compound & symmetry & functional & result \\
\hline
Ca2NBr & R-3m & CHGNet 0.3.0 (machine-learned potential) & volume of the conventional unit cell (hexagonal axes, Z = 3) 249.8 Å³; volume per atom 20.82 Å³ \\
Cd$_{3}$HgBe$_{2}$Te$_{6}$ & P3m1, no. 156 & r2SCAN meta-GGA & volume of the conventional unit cell 371.9 Å³; number of atoms in the cell 12; volume per atom 30.99 Å³ \\
SrRhBi$_{3}$ & Pmn2$_{1}$, no. 31 & r2SCAN+rVV10 & volume of the conventional unit cell 286.3 Å³; number of formula units Z 2 \\
Ge$_{3}$MoSe$_{6}$ & P1, no. 1 & r2SCAN+rVV10 & volume of the conventional unit cell (80 atoms) 2017 Å³; volume per atom 25.21 Å³ \\
RuNi$_{3}$Cu$_{3}$Al & R3m, no. 160 & PET-OMat-S (machine-learned potential) & volume of the conventional unit cell (hexagonal axes, Z = 3) 286.6 Å³; volume per atom 11.94 Å³ \\
NaLi$_{2}$Ti$_{4}$Ga$_{5}$ & P4/nmm, no. 129 & r2SCAN+rVV10 & volume of the conventional unit cell (24 atoms) 427.9 Å³; volume per atom 17.83 Å³ \\
Ge$_{3}$SiS$_{8}$ & R-3m, no. 166 & PET-OMAD-S (machine-learned potential) & volume of the conventional unit cell (hexagonal axes) 659.3 Å³; number of formula units Z 3 \\
Sr$_{3}$Au$_{2}$O$_{4}$ & P-1, no. 2 & r2SCAN meta-GGA & volume of the conventional unit cell (9 atoms) 178.5 Å³; volume per atom 19.83 Å³ \\
trigonal PuLi2N2 & P-3m1, No. 164 & r2SCAN meta-GGA & volume of the conventional unit cell (Z = 1) 57.95 Å³; volume per atom 11.59 Å³ \\
KScNb$_{2}$O$_{6}$ & P4/mmm, no. 123 & GGA-PBE & volume of the conventional unit cell (10 atoms) 128.3 Å³ \\
NaAl$_{2}$WO$_{6}$ & C2/c, no. 15 & r2SCAN+U & volume of the conventional unit cell 458.8 Å³; number of formula units Z 4 \\
Sr$_{2}$TiHfO$_{6}$ & Amm2, no. 38 & MACE-MPA-0 (machine-learned potential) & volume of the conventional unit cell 268.8 Å³; number of atoms in the cell 20; volume per atom 13.44 Å³ \\